DFT (r2SCAN) gives gallium aluminum nitride (GaAl₄N₅) (P3m1, No. 156) a conventional cell volume of 637.2 Å³ and a number of formula units Z of 6. PET-OMat-S+D3(BJ) (machine-learned potential) gives RbAlS2 (P42/m) a unit cell volume (Z = 2) of 294.4 Å³ and a volume per atom of 36.80 Å³. DFT (r2SCAN) gives SnTe3O8 (Ia-3) a unit-cell volume (Z = 8) of 1427 Å³. DFT (r2SCAN) gives molybdenum tungsten nitride (Mo₃WN₈) (P-6m2, No. 187) a unit cell volume of 113.6 Å³ and a number of atoms in the cell of 12. r2SCAN+U predicts that CoFeCl5 (C2/m) has a unit-cell volume of 659.4 Å³ and a number of formula units Z of 4. hybrid DFT (HSE06) predicts that cadmium beryllium telluride (Cd₃BeTe₄) (R3m, No. 160) has a volume of the conventional unit cell (hexagonal axes) of 769.8 Å³, a number of atoms in the cell of 24 and a volume per atom of 32.08 Å³. DFT (r2SCAN) predicts that strontium gallium tantalum oxide (Sr₄GaTaO₈) (Cmmm, No. 65) has a unit-cell volume of 390.0 Å³ and a number of formula units Z of 2. r2SCAN+D3(BJ) gives LiSbTe2 (R-3m) a unit cell volume (hexagonal axes) of 333.0 Å³ and a number of formula units Z of 3.